{"compound": "FePd5", "space_group": "P-62m", "method": "HSE06", "net magnetic moment [μB/formula unit]": 5.09}
{"compound": "chromium(III) sulfide", "space_group": "R-3, no. 148", "method": "r2SCAN", "magnetic moment [μB per formula unit]": 0.00}
{"compound": "ErPtGe", "space_group": "Pnma, no. 62", "method": "PBE", "remark": "4f moments left out", "total spin moment [μB/formula unit]": 0.00}
{"compound": "Mg3Ti2O7", "space_group": "P-1", "method": "HSEsol", "magnetic moment [μB per formula unit]": 0.00}
{"compound": "CdMnSSe", "space_group": "R3m, no. 160", "method": "HSE06", "remark": "not the ground state", "net magnetic moment [μB/formula unit]": 5.0}
{"compound": "CsCl-type plutonium monotelluride", "method": "HSEsol", "total magnetic moment per formula unit [μB]": 6.00}
{"compound": "rhombohedral bismuth selenide", "space_group": "R-3m, no. 166", "method": "r2SCAN+rVV10", "net moment [μB/formula unit]": 0.00}
{"compound": "Fe3PtNi8", "space_group": "C2/m, no. 12", "method": "WC", "remark": "another spin order may be lower", "net moment per formula unit [μB]": 14.22}
{"compound": "Mo2NbVSe8", "space_group": "Pmm2", "method": "HSE12s", "remark": "another spin order may be lower", "total magnetic moment [μB per formula unit]": 1.94}
{"compound": "Fe2Cr2O7", "space_group": "C2/m, no. 12", "method": "PBE+U", "remark": "another spin order may be lower", "magnetic moment [μB per formula unit]": 14.00}
{"compound": "HfGa2Al", "space_group": "P4/mmm, no. 123", "method": "r2SCAN", "magnetic moment [μB per formula unit]": 0.00}
{"compound": "Ta2CuGa3", "space_group": "P63/mmc, no. 194", "method": "r2SCAN", "magnetic moment [μB/formula unit]": 0.00}
{"compound": "RhTaO4", "space_group": "I41md, no. 109", "method": "PBE", "magnetic moment per formula unit [μB]": 0.00}
{"compound": "chalcopyrite-type zinc germanium phosphide", "method": "r2SCAN", "magnetic moment [μB per formula unit]": 0.00}
{"compound": "Ca3BiP", "space_group": "Pm-3m, no. 221", "method": "HSE06", "total magnetic moment [μB/formula unit]": 0.00}
{"compound": "Mn2NiAuSb2", "space_group": "R3m, no. 160", "method": "r2SCAN", "magnetic moment per formula unit [μB]": 9.03}
{"compound": "Ba2InGe", "space_group": "P21/m", "method": "r2SCAN", "total magnetization [μB per formula unit]": 0.00}
{"compound": "K4NbB3N6", "space_group": "Im-3m, no. 229", "method": "r2SCAN", "magnetic moment [μB per formula unit]": 0.00}
{"compound": "Cs13LiMgGe16", "space_group": "P21/c, no. 14", "method": "r2SCAN", "magnetic moment per formula unit [μB]": 0.00}
{"compound": "CeRh", "space_group": "Pm-3m, no. 221", "method": "PBE", "total spin moment per formula unit [μB]": 0.55}
{"compound": "cesium zirconate", "space_group": "Cmcm, no. 63", "method": "r2SCAN0", "net moment [μB/formula unit]": 0.00}
{"compound": "Fe14AlSi", "space_group": "Cmmm", "method": "r2SCAN", "remark": "another spin order may be lower", "magnetic moment [μB/formula unit]": 35.67}
{"compound": "CsPt2Ag3", "space_group": "P6/mmm", "method": "PBE", "magnetic moment [μB per formula unit]": 0.00}
{"compound": "Y4MnN5", "space_group": "Immm, no. 71", "method": "r2SCAN", "net moment per formula unit [μB]": 0.00}
{"compound": "Cu7S", "space_group": "P4/nmm", "method": "r2SCAN+rVV10", "net magnetic moment [μB/formula unit]": 0.00}
{"compound": "NaRe3O9", "space_group": "P-3m1, no. 164", "method": "r2SCAN", "total magnetic moment per formula unit [μB]": 0.00}
{"compound": "sodium stannate trihydrate", "space_group": "P-3, no. 147", "method": "r2SCAN+rVV10", "total magnetic moment per formula unit [μB]": 0.00}
{"compound": "RbNaGeF6", "space_group": "F-43m, no. 216", "method": "r2SCAN+rVV10", "total spin moment per formula unit [μB]": 0.00}
{"compound": "Co2GaB", "space_group": "P-3m1", "method": "r2SCAN", "net magnetic moment per f.u. [Bohr magnetons]": 0.00}
{"compound": "K3Na(NO3)4", "space_group": "R3, no. 146", "method": "r2SCANh", "magnetic moment per formula unit [μB]": 0.00}
{"compound": "ReFeB2", "space_group": "Amm2, no. 38", "method": "WC", "remark": "another spin order may be lower", "total magnetic moment per formula unit [μB]": 1.54}
{"compound": "SbB2H6Br3", "space_group": "Cm, no. 8", "method": "r2SCAN+rVV10", "magnetic moment [μB/formula unit]": 0.00}